Simulation summary

B4Ni3W (space group Cm) was studied in r2SCAN, where its mean interatomic distance between tungsten and its 7 nearest neighbouring atoms equals 2.223 angstrom and its mean interatomic distance between nickel and its 7 nearest neighbouring atoms equals 2.218 angstrom.